DFT results

When Al5Zn2Ag4 (space group C2/m) is calculated with r2SCAN, the plasma frequency is 5.56 eV, the rms band velocity at the Fermi level is 9.95 ×10⁵ m/s, the ρ_0 × λ is 17.1 ×10⁻¹⁶ Ω m², the lowest plasma frequency ω_p is 5.19 eV, the Drude plasma energy (maximum over directions) is 6.13 eV and the ρλ product along the best axis is 15.1 ×10⁻¹⁶ Ω m². When Ga2SiSe (space group I-42d) is calculated with HISS, the V/N is 22.9 Å³ per atom. We ran r2SCAN with HSE06 band edges on Al(Zn) in ordered Cd0.25Zn0.75S (space group P-43m) (in the growth that favours it most) and found that its E_form at the VBM (q = +1) is -1.82 eV and its E_form at the VBM (q = 0) is 1.08 eV. We ran r2SCAN on SnY2CaC (space group P4/mmm) and found that its shear modulus of elasticity is 64.4 GPa, its Young's modulus (Y) is 150 GPa, its Poisson's ratio σ is 0.17, its D_calc is 4.87 g/cc, its bulk modulus (K) is 74.7 GPa and its universal elastic anisotropy (A_U) is 0.07. We ran PBEsol on AgYS2 (space group P-3m1) and found that its lowest ω_opt(Γ) (< 0 if imaginary) is 30.09 cm⁻¹. We ran r2SCAN+U on MnMgSbO6 (space group P-31c) and found that its Mn NQCC (absolute value) is 9.54 MHz, its highest-frequency Mn NQR line is 2.86 MHz, its electric field gradient V_zz at Sb is 6.45 ×10²¹ V/m², its Sb quadrupolar asymmetry parameter η_Q is 0.00, its Sb NQCC (absolute value) is 84.7 MHz and its highest-frequency Sb NQR line is 25.4 MHz. We ran r2SCAN+rVV10 and r2SCAN on Ba4OI6 (space group P6_3mc) and found that its electron polaron coupling constant α is 4.13, its electron polaron stabilization energy is 85 meV, its hole Fröhlich parameter α_h is 7.52 and its effective LO phonon energy ħω_LO is 19 meV. When Co8W (space group I4/mmm) is calculated with PBEsol, the calculated band-gap energy is 0.00 eV. When the (111) surface of AuCu3-type Sn3Y (space group Pm-3m) (5.4 Å film) is calculated with r2SCAN, the electron work function is 3.83 eV. We ran r2SCAN+rVV10 on EuCaBr4 (space group P2/m) and found that its hull distance is 35 meV/atom, its cohesive energy per atom is 4.04 eV atom⁻¹ and its D_calc is 4.20 g/cc. When Zn2Ba (space group C2/m) is calculated with r2SCAN, the L* value is 78, the CIE 1976 a* coordinate is 5, the CIE 1976 b* coordinate is 5 and the C*_ab is 7. We ran r2SCAN on PtRu5V6 (space group Cmmm) and found that its site-projected magnetic moment of Pt is 0.29 Bohr magnetons. We ran r2SCAN on GaZnAg6Sr2 (space group C2/m) and found that its 4d-projected electron count per Ag site in the occupied bands is 9.9, its occupied Ag 4d band center relative to the Fermi level is -5.06 eV, its 3d-projected electron count per Zn site in the occupied bands is 10, its occupied Zn 3d band center relative to the Fermi level is -7.53 eV, its 4s-projected electron count per Ga site in the occupied bands is 1.5 and its occupied Ga 4s band center relative to the Fermi level is -6.33 eV. When PaHSeBr (space group R3m) is calculated with r2SCAN+rVV10, the elastic constant C11 is 120 GPa, the elastic constant C12 is 38.3 GPa, the elastic constant C13 is 8.5 GPa, the elastic constant C33 is 37.7 GPa, the elastic constant C44 is 9.1 GPa and the elastic constant C14 is 2.6 GPa. When the (010) surface of Bi2Mn2Ca (space group P2_1/m) (8.1 Å film) is calculated with PBEsol (remark: not the ground state), the magnetic moment is 1.38 μ_B/atom. When AuTa2 (space group I4/mmm) is calculated with EAM (force field) (remark: doubtful: it relaxed to a cell whose proportions differ from the given one's by over 8%), the V/N is 17.8 Å³ per atom.